First-principles data

Compound & Space group & Method & Result \\
\hline
rhombohedral RbIrF$_{6}$ & R-3m & DFT-r2SCAN & cell volume V (hexagonal axes, 24 atoms) 388.6 Å³ \\
tetragonal Fe$_{3}$Co$_{4}$Ge & P4/mmm & r2SCAN+rVV10 & cell volume V (8 atoms) 91.61 Å³ \\
orthorhombic Cs$_{2}$Se$_{3}$ & Cmc2$_{1}$ & PET-OMat-S (machine-learned potential) & cell volume V (Z = 4) 818.6 Å³ \\
tetragonal Ir$_{6}$SnGe & P4$_{2}$/mcm & DFT-PBEsol & cell volume V (16 atoms) 236.8 Å³ \\
cubic RhPdCuAl & F-43m & PET-OMAD-S (machine-learned potential) & cell volume V (16 atoms) 208.7 Å³ \\
orthorhombic SrCuOTe & Cmcm & DFT-PBEsol & cell volume V (Z = 4) 356.5 Å³ \\
monoclinic Nb$_{2}$PdSe$_{4}$ & C2/m & DFT-r2SCAN & cell volume V 281.1 Å³; number of atoms in the cell 14; volume per atom 20.08 Å³ \\
trigonal CaZn$_{2}$Sb$_{2}$ & P-3m1 & DFT-PBEsol & cell volume V 124.1 Å³; number of atoms in the cell 5 \\